Calculated properties

formula	symmetry	case	functional	result
YLiSTe	R-3m	-	PBE0-1/3	theoretical minimum direct band gap 4.474 eV
tetragonal BeAg2TiS4 (beryllium silver titanium sulfide)	I-42m	-3% strain along the [100] axis, no transverse cell relaxation	TPSSh	theoretical minimum direct band gap 1.925 eV; E_strain 5.204 meV atom⁻¹; σ_uniaxial (tensile > 0) -2.563 GPa
NaAgTe	Cmme	-	TM	theoretical minimum direct band gap 2.177 eV
trigonal Mo3S5Se	P3m1	-	evGW@r²SCAN	theoretical minimum direct band gap 1.835 eV